Ba(IO3)2 [C2/c], gap: HSE06, wavelength: 589, thickness: 500 by an independent-particle absorption spectrum (r2SCAN+rVV10, shifted to HSE06's gap) => computed absorption onset relative to the band gap 0.11 eV, 589 nm refractive index 1.95, 589 nm birefringence 0.141
CdZn4Se5 [I-4m2] by an independent-particle absorption spectrum (r2SCAN, shifted to HSE06's gap) => computed absorption onset relative to the band gap 0.05 eV
NdZnAsO [P4/nmm], gap: HSE06, wavelength: 589, thickness: 500 by an independent-particle absorption spectrum (r2SCAN, shifted to HSE06's gap) (remark: 4f levels left out) => computed absorption onset relative to the band gap 1.22 eV, 589 nm refractive index 3.26, 589 nm birefringence 0.299
Ga2S5 [C2/m] by an independent-particle absorption spectrum (r2SCAN, shifted to HSE06's gap) => computed absorption onset relative to the band gap 0.69 eV, 589 nm birefringence 1.292, 589 nm refractive index 3.19
Ca2BiO2(AsO4) [Cmc2_1], gap: own, wavelength: 589, thickness: 500 by DFT (r2SCAN) => computed absorption onset relative to the band gap 0.40 eV, computed Kane energy parameter of the lowest vertical band-to-band transition 0.03 eV, 589 nm refractive index 2.01, 589 nm birefringence 0.104